{"formula": "InNi3P5", "sg": "#31", "xc": "r2SCAN+rVV10", "unit-cell volume (72 atoms) [Å³]": 1046}
{"formula": "Cu5NiPt", "sg": "#1", "xc": "PBEsol", "unit-cell volume [Å³]": 82.39, "number of formula units Z": 1}
{"formula": "In2Ga2As3Sb", "sg": "Cm", "xc": "PET-OMAD-S (machine-learned potential)", "unit-cell volume [Å³]": 428.2, "number of formula units Z": 2, "volume per atom [Å³]": 26.76}
{"formula": "NbSbSe2Te2", "sg": "#187", "xc": "PBE+D3(BJ)", "unit-cell volume [Å³]": 145.3, "number of formula units Z": 1}
{"formula": "hafnium monosilicide", "sg": "#194", "xc": "LDA", "unit-cell volume [Å³]": 76.46, "number of atoms in the cell": 4}
{"formula": "Hf3N", "sg": "#182", "xc": "SCAN", "unit-cell volume [Å³]": 135.5, "number of formula units Z": 2}
{"formula": "AlGaInO6Sc", "sg": "#146", "xc": "PBE", "unit-cell volume (hexagonal axes, Z = 3) [Å³]": 324.2}
{"formula": "Zr4CuGa", "sg": "I422", "xc": "PBEsol", "unit-cell volume (Z = 2) [Å³]": 227.8}
{"formula": "AsBrCd3Cl2", "sg": "#6", "xc": "PBEsol", "unit-cell volume [Å³]": 229.7, "number of atoms in the cell": 7}
{"formula": "Ag5Ca6Ir", "sg": "#65", "xc": "r2SCAN+D3(BJ)-ATM", "unit-cell volume (24 atoms) [Å³]": 561.9}
{"formula": "HgBi2", "sg": "P-3m1", "xc": "r2SCAN+rVV10", "unit-cell volume (3 atoms) [Å³]": 96.57}
{"formula": "tin monocarbide", "sg": "#160", "xc": "PBEsol", "unit-cell volume (hexagonal axes, 66 atoms) [Å³]": 1051}
{"formula": "F6GdK3", "sg": "#14", "xc": "r2SCAN+D4", "unit-cell volume [Å³]": 374.0, "number of atoms in the cell": 20}
{"formula": "Mg36MoIr17", "sg": "P4/mmm", "xc": "r2SCAN", "unit-cell volume (54 atoms) [Å³]": 900.7, "volume per atom [Å³]": 16.68}
{"formula": "ordered In0.5Al0.5N", "sg": "#156", "xc": "SevenNet-0 (machine-learned potential)", "unit-cell volume (8 atoms) [Å³]": 105.9, "volume per atom [Å³]": 13.24}
{"formula": "AcCl8MnTl2", "sg": "#2", "xc": "r2SCAN+U+rVV10", "unit-cell volume [Å³]": 332.2, "number of atoms in the cell": 12}
{"formula": "MgZnO2", "sg": "P63mc", "xc": "PBEsol", "unit-cell volume (8 atoms) [Å³]": 94.94}
{"formula": "As2AuCo", "sg": "#164", "xc": "PET-MAD-S 1.6 (machine-learned potential)", "unit-cell volume [Å³]": 66.65, "number of atoms in the cell": 4}
{"formula": "BN4PSi", "sg": "#146", "xc": "r2SCAN+D4", "unit-cell volume (hexagonal axes) [Å³]": 244.7, "number of atoms in the cell": 21}
{"formula": "K2Al2As2O", "sg": "P-1", "xc": "r2SCAN", "unit-cell volume [Å³]": 157.0, "number of atoms in the cell": 7}
{"formula": "Ge4Pt3Tb", "sg": "#166", "xc": "r2SCAN", "unit-cell volume (hexagonal axes, Z = 6) [Å³]": 897.6}
{"formula": "F4InTl", "sg": "#15", "xc": "r2SCAN", "unit-cell volume [Å³]": 403.0, "number of formula units Z": 4, "volume per atom [Å³]": 16.79}
{"formula": "As3Ba3OTa", "sg": "#62", "xc": "r2SCAN", "unit-cell volume [Å³]": 1029, "number of formula units Z": 4}
{"formula": "ordered Ta4NbMo0.5W0.5", "sg": "#139", "xc": "r2SCAN", "unit-cell volume [Å³]": 423.4, "number of atoms in the cell": 24}